First-principles data

crystal; space group; functional; remark; result
LaI2; I4/mmm; r²SCAN+rVV10; -; "cell volume V 216.7 Å³; number of atoms in the cell 6"
CuCo2O4; Fd-3m; PBE; -; volume of the conventional unit cell (Z = 8) 535.4 Å³
SrCo2O3; Cmmm; PBEsol; doubtful: it relaxed to a cell whose proportions differ from the given one's by over 8%; unit cell volume (Z = 2) 152.0 Å³
RbYIn2I6; R3; PBEsol; -; "cell volume (hexagonal axes) 1364 Å³; number of formula units Z 3; volume per atom 45.46 Å³"
Li3Cd3Ag6Sn4; Cm; PBE; -; "volume of the unit cell 638.3 Å³; number of atoms in the cell 32"
RuAl5; P4/mmm; LDA; -; volume of the conventional unit cell (Z = 1) 90.41 Å³
CaNb2O6; P-3; r2SCAN; -; volume of the unit cell (Z = 1) 119.8 Å³
MnFePdNi; Pmmm; PET-OMat-S (machine-learned potential); -; cell volume (Z = 1) 51.86 Å³
Fe4Pd6ZnAg; I4/mmm; r2SCAN; -; unit cell volume (Z = 2) 339.9 Å³
Ca4Ga2As2Te3; R-3m; r²SCAN+rVV10; -; "cell volume V (hexagonal axes) 905.2 Å³; number of atoms in the cell 33"
Au2WTe4; I-42m; r²SCAN+rVV10; -; "cell volume 421.7 Å³; number of atoms in the cell 14"
Al2NP; P-4m2; PBEsol; -; "unit cell volume 117.3 Å³; number of atoms in the cell 8"
Mg3Zn4STe6; R3m; r2SCAN; -; unit cell volume (hexagonal axes, 42 atoms) 1224 Å³
TaNbNi6; P4/mmm; PET-OMat-S (machine-learned potential); -; "cell volume V 99.61 Å³; number of atoms in the cell 8"
Co5Si; P4/mmm; r2SCAN; -; volume of the unit cell (Z = 1) 64.14 Å³
CeS2; P4/nmm; PBEsol; -; unit cell volume (6 atoms) 120.8 Å³
Au4Si; P4/nmm; PBEsol; -; unit cell volume (10 atoms) 172.7 Å³
Sr6Co2C6P5N; Pm; SevenNet-l3i5 (machine-learned potential); -; "unit-cell volume 461.5 Å³; number of formula units Z 1"
Y6Rh5In; Immm; r2SCAN; -; "unit-cell volume 503.5 Å³; number of atoms in the cell 24"
Ta2W6NbCr; Amm2; r2SCAN; -; "volume of the unit cell 320.6 Å³; number of atoms in the cell 20; volume per atom 16.03 Å³"
Bi3SbTe6; Cm; PBE+D3(BJ); -; volume of the unit cell (Z = 2) 662.1 Å³
MgPtIn; F-43m; PBEsol; -; "cell volume 249.7 Å³; number of formula units Z 4"
Zn2SnO4; C2/m; MACE-MPA-0 (machine-learned potential); -; "volume of the unit cell 182.7 Å³; number of atoms in the cell 14"
Ca2SBr2; P-3m1; HSE06+D3; -; cell volume V (5 atoms) 135.6 Å³